Task: estimate the DFT (r2SCAN) result for the 121Sb Mössbauer spectrum of La2MgIr3Sb4 (P-4m2).
Answer: mean isomer shift against InSb 2.02 mm/s